{"compound": "FrCuS3", "space_group": "C2/c", "method": "r²SCAN+rVV10", "minimum S–S interatomic distance [Å]": 2.10, "shortest Cu–S bond length [Å]": 2.28, "shortest Fr–S bond length [Å]": 3.54}
{"compound": "CuAuSeS3", "space_group": "P2_1/m", "method": "DFT (r2SCAN)", "highest polar longitudinal optical phonon frequency [cm^-1]": 443}